{"compound": "CsAgCoCl4", "space_group": "P21/m", "method": "r2SCAN+U+rVV10", "DOS effective mass md* of the conduction band [m₀]": 9.2, "Nc at 300 K [per cm³]": 7e+20, "energy distance to the next-lowest conduction band with the same spin orientation [eV]": 0.02, "mh* [m₀]": 4.0, "mdh* [m₀]": 8.3, "effective density of states at the valence band edge at 300 K [per cm³]": 6e+20}
{"compound": "BaAl4O7", "space_group": "Pmn21, orthorhombic", "method": "r2SCAN meta-GGA", "DOS effective mass md* of the conduction band [m₀]": 0.42, "Nc at 300 K [per cm³]": 6.8e+18, "E_CB2 − E_CB1 [eV]": 1.03, "mh* [m₀]": 8.9, "mdh* [m₀]": 13, "effective density of states at the valence band edge at 300 K [per cm³]": 1.1e+21}
{"compound": "PI3 (phosphorus(III) iodide)", "space_group": "P63, hexagonal", "method": "r2SCAN+rVV10", "DOS effective mass md* of the conduction band [m₀]": 3.4, "Nc at 300 K [per cm³]": 1.6e+20, "E_CB2 − E_CB1 [eV]": 0.00, "mh* [m₀]": 3.1, "mdh* [m₀]": 7.8, "effective density of states at the valence band edge at 300 K [per cm³]": 5.5e+20}
{"compound": "K4BaP2S8", "space_group": "Ibam, orthorhombic", "method": "r2SCAN+rVV10", "DOS effective mass md* of the conduction band [m₀]": 3.1, "Nc at 300 K [per cm³]": 1.4e+20, "E_CB2 − E_CB1 [eV]": 0.01, "mh* [m₀]": 3.3, "mdh* [m₀]": 6.5, "effective density of states at the valence band edge at 300 K [per cm³]": 4.1e+20}
{"compound": "Sr3In2As4", "space_group": "C2/c", "method": "r2SCAN+rVV10", "DOS effective mass md* of the conduction band [m₀]": 0.19, "Nc at 300 K [per cm³]": 2.2e+18, "E_CB2 − E_CB1 [eV]": 0.30, "mh* [m₀]": 0.32, "mdh* [m₀]": 0.36, "effective density of states at the valence band edge at 300 K [per cm³]": 5.5e+18}
{"compound": "Fr2LiBiBr6", "space_group": "Fm-3m, cubic", "method": "r2SCAN+rVV10", "DOS effective mass md* of the conduction band [m₀]": 1.5, "Nc at 300 K [per cm³]": 4.7e+19, "E_CB2 − E_CB1 [eV]": 0.79, "mh* [m₀]": 1.5, "mdh* [m₀]": 6.8, "effective density of states at the valence band edge at 300 K [per cm³]": 4.5e+20}
{"compound": "Rb2NaDyCl6", "space_group": "Fm-3m, cubic", "method": "r2SCAN+rVV10", "DOS effective mass md* of the conduction band [m₀]": 4.0, "Nc at 300 K [per cm³]": 2e+20, "E_CB2 − E_CB1 [eV]": 0.00, "mh* [m₀]": 2.2, "mdh* [m₀]": 8.7, "effective density of states at the valence band edge at 300 K [per cm³]": 6.4e+20}
{"compound": "CaZr4O9", "space_group": "C2/m, monoclinic", "method": "r2SCAN meta-GGA", "DOS effective mass md* of the conduction band [m₀]": 2.0, "Nc at 300 K [per cm³]": 6.9e+19, "E_CB2 − E_CB1 [eV]": 2.26, "mh* [m₀]": 4.8, "mdh* [m₀]": 3.5, "effective density of states at the valence band edge at 300 K [per cm³]": 1.6e+20}
{"compound": "LiBePO4 (lithium beryllium phosphate)", "space_group": "I-4, tetragonal", "method": "r2SCAN meta-GGA", "DOS effective mass md* of the conduction band [m₀]": 0.58, "Nc at 300 K [per cm³]": 1.1e+19, "E_CB2 − E_CB1 [eV]": 1.20, "mh* [m₀]": 7.2, "mdh* [m₀]": 23, "effective density of states at the valence band edge at 300 K [per cm³]": 2.8e+21}
{"compound": "CsLiCuBr4", "space_group": "P-1, triclinic", "method": "r2SCAN+rVV10", "DOS effective mass md* of the conduction band [m₀]": 6.1, "Nc at 300 K [per cm³]": 3.8e+20, "energy distance to the next-lowest conduction band with the same spin orientation [eV]": 4.02, "mh* [m₀]": 4.8, "mdh* [m₀]": 5.3, "effective density of states at the valence band edge at 300 K [per cm³]": 3.1e+20}
{"compound": "KSb3O4Br2", "space_group": "Amm2, orthorhombic", "method": "r2SCAN meta-GGA", "DOS effective mass md* of the conduction band [m₀]": 0.91, "Nc at 300 K [per cm³]": 2.2e+19, "E_CB2 − E_CB1 [eV]": 0.81, "mh* [m₀]": 1.6, "mdh* [m₀]": 5.2, "effective density of states at the valence band edge at 300 K [per cm³]": 3e+20}
{"compound": "TlFeBr4", "space_group": "I41/amd, tetragonal", "method": "r2SCAN+U+rVV10", "DOS effective mass md* of the conduction band [m₀]": 5.3, "Nc at 300 K [per cm³]": 3.1e+20, "energy distance to the next-lowest conduction band with the same spin orientation [eV]": 0.00, "mh* [m₀]": 3.6, "mdh* [m₀]": 8.3, "effective density of states at the valence band edge at 300 K [per cm³]": 6e+20}
{"compound": "C6H18Cl2CoN18O4", "space_group": "P1", "method": "r2SCAN+rVV10", "DOS effective mass md* of the conduction band [m₀]": 16, "Nc at 300 K [per cm³]": 1.6e+21, "energy distance to the next-lowest conduction band with the same spin orientation [eV]": 1.39, "energy distance to the bottom of the conduction band of opposite spin [eV]": 1.04, "mdh* [m₀]": 17, "effective density of states at the valence band edge at 300 K [per cm³]": 1.7e+21}
{"compound": "C2H8Li2N8O8", "space_group": "C2/c, monoclinic", "method": "r2SCAN+rVV10", "DOS effective mass md* of the conduction band [m₀]": 15, "Nc at 300 K [per cm³]": 1.5e+21, "E_CB2 − E_CB1 [eV]": 0.00, "mh* [m₀]": 1.3, "mdh* [m₀]": 3.4, "effective density of states at the valence band edge at 300 K [per cm³]": 1.6e+20}
{"compound": "C18H20O", "space_group": "P-1", "method": "r2SCAN+rVV10", "DOS effective mass md* of the conduction band [m₀]": 9.4, "Nc at 300 K [per cm³]": 7.3e+20, "E_CB2 − E_CB1 [eV]": 0.24, "mh* [m₀]": 18, "mdh* [m₀]": 7.6, "effective density of states at the valence band edge at 300 K [per cm³]": 5.2e+20}
{"compound": "C10H16Cl4Se", "space_group": "C2/c, monoclinic", "method": "r2SCAN+rVV10", "DOS effective mass md* of the conduction band [m₀]": 17, "Nc at 300 K [per cm³]": 1.8e+21, "E_CB2 − E_CB1 [eV]": 0.00, "mh* [m₀]": 2.8, "mdh* [m₀]": 3.1, "effective density of states at the valence band edge at 300 K [per cm³]": 1.4e+20}